Calculated properties

tetragonal intermetallic Zr4RhGa (space group I422, No. 97) by DFT (r2SCAN) => permittivity at 633 nm (ε1) -6.6, permittivity at 633 nm (ε2) 18
columbite-type NiV2O6 by r²SCAN+U (remark: the magnetic order is undecided) => net moment 0.22 μB/atom
(NF4)(BF4) (space group Pbcm) by r²SCAN+rVV10 shifted to the HSE06 gap => onset of direct absorption at 1 per μm 7.20 eV, theoretical onset above band gap 0.12 eV, onset of direct absorption at 10 per μm 7.37 eV, direct absorption at 589 nm 0.00 per μm, efficiency of an ideal solar cell 0.5 μm thick by direct absorption 0.0 %
Na0.5Ag0.5NbO3/KTa0.75Nb0.25O3 interface, strained to Na0.5Ag0.5NbO3 (001) by a dielectric-dependent hybrid with spin–orbit coupling (remark: this method failed a lab check: barrier for electrons) => electron barrier from the first layer into the second 0.189 eV
monoclinic calcium yttrium niobium oxide Ca2YNbO6 (space group P2_1/c, No. 14), n-type conduction by r²SCAN with spin–orbit coupling => highest power factor over relaxation time (300 K) 20 ×10¹⁰ W/(m K² s), highest power factor over relaxation time (600 K) 43 ×10¹⁰ W/(m K² s), highest power factor over relaxation time (900 K) 55 ×10¹⁰ W/(m K² s)
triclinic C8H10CuN4O6 (space group P-1, No. 2) by r²SCAN+rVV10 => mean Bader basin volume (Cu) 10.6 Å³, mean Bader basin volume (C) 8.1 Å³, mean Bader basin volume (O) 16.7 Å³, mean Bader basin volume (N) 13.1 Å³, mean Bader basin volume (H) 3.5 Å³
tetragonal MgGa2SiN4 (space group I-42m, No. 121), O-on-N substitution, under the most favorable growth conditions for the defect by r²SCAN with HSE06 band edges (remark: further charges may be stable) => formation energy with Fermi level in mid gap 0.44 eV
amorphous Hf0.52Ti0.48O2 by r²SCAN+rVV10 (remark: a learned potential made the glass) => mean Born charge (Hf) 5.27 e, mean Born charge (O) -2.56 e, mean Born charge (Ti) 5.01 e
monoclinic indium gallium aluminum oxide InGaAl2O6 (space group C2/c, No. 15) by G0W0@r²SCAN, before the exciton => theoretical band gap by G0W0, before the exciton 4.54 eV
hexagonal cesium iridium telluride CsIrTe2 (space group P6_3/mmc, No. 194) by DFT (r2SCAN) => lowest optical phonon at the zone centre (negative if imaginary) 25.12 cm⁻¹, mean electronic relative permittivity 10.73, long-wavelength refractive index (mean over directions) 3.276
Pd4Co4Si3Ge (space group Pm) by DFT-PBEsol => energy of formation -0.44 eV/atom
TiPd2 (space group I4/mmm), -3% uniaxial strain along [100] by DFT (r2SCAN) => density of states within about 0.2 eV of the Fermi level 0.535 states/eV per atom, mean Fermi velocity 3.816 10⁵ m/s, energy relative to the unstrained cell -4.079 meV/atom, uniaxial stress, positive in tension 1.131 GPa
monoclinic C7H16N2O4 (space group P2_1, No. 4) by r²SCAN+rVV10 => mean electron mass 4.60 m_e
tetragonal strontium rhodium gallium silicide SrRh2GaSi (space group P4/nmm, No. 129) by DFT (r2SCAN) => width of hyperbolic range 0.00 eV, mean interband ε2 from 800 to 2500 nm 40
PbPtF6 (space group R-3m) by DFT (r2SCAN) => energy of formation -1.99 eV/atom
trigonal Sr3Ga3SbSi2O14 (space group P321, No. 150), P-on-Si substitution, under the most favorable growth conditions for the defect by r²SCAN with HSE06 band edges (remark: further charges may be stable) => formation energy with Fermi level at valence band top (charge +1) -3.16 eV